Calculated properties

Calculations on K2Pt(H2O2)(CN)4 in C2/c with DFT (r2SCAN) yield a shear elastic modulus of 8.0 GPa, a Young modulus of 21.1 GPa, a Poisson coefficient of 0.31, a density of 2.89 g/cm^3, a modulus of hydrostatic compression of 16.6 GPa and a universal elastic anisotropy (AU) of 0.89. With DFT (r2SCAN), we obtain for C14 MgCo2 in P63/mmc a shear elastic modulus of 56 GPa and a Young modulus of 146 GPa. Calculations on Mn2Pd8As in P4/mmm, #123 with DFT (r2SCAN) yield a shear elastic modulus of 59.3 GPa, a Young modulus of 158 GPa, a Poisson coefficient of 0.33, a density of 10.2 g/cm^3, a modulus of hydrostatic compression of 159 GPa and a universal elastic anisotropy (AU) of 0.44. Calculations on LiBa3AlSb2Se2 in P2/m with DFT (r2SCAN) yield a shear elastic modulus of 24 GPa and a Young modulus of 59 GPa. With DFT (r2SCAN), we obtain for AuGeAs in C2, #5 a shear elastic modulus of 38.7 GPa, a Young modulus of 99.2 GPa, a Poisson coefficient of 0.28, a density of 8.76 g/cm^3, a modulus of hydrostatic compression of 62.1 GPa and a universal elastic anisotropy (AU) of 3.0. With DFT (r2SCAN), we obtain for PdTi5Te10 in Cm, #8 a shear elastic modulus of 20 GPa and a Young modulus of 50 GPa. Calculations on samarium chromate(V) (SmCrO4) in I4_1/amd, #141 with DFT (r2SCAN) yield a shear elastic modulus of 46 GPa and a Young modulus of 123 GPa. In experiments on CaMoO4 (I41/a), the shear modulus is 39.9 GPa (powellite, single crystal, 298 K, isotropic average), the Young's modulus is 103 GPa, the Poisson's ratio is 0.286 (tetragonal, single crystal, 298 K, Hill average of single-crystal constants, adiabatic, ultrasonic pulse), the density is 4.35 g/cm³ (tetragonal, 298 K) and the bulk modulus is 80.17 GPa (tetragonal, single crystal, 298 K, Hill average of single-crystal constants, adiabatic, ultrasonic pulse). With DFT (r2SCAN), we obtain for scheelite-type CaMoO4 in I41/a a shear elastic modulus of 40.8 GPa, a Young modulus of 105 GPa, a Poisson coefficient of 0.29, a density of 4.27 g/cm^3, a modulus of hydrostatic compression of 84.1 GPa and a universal elastic anisotropy (AU) of 0.31.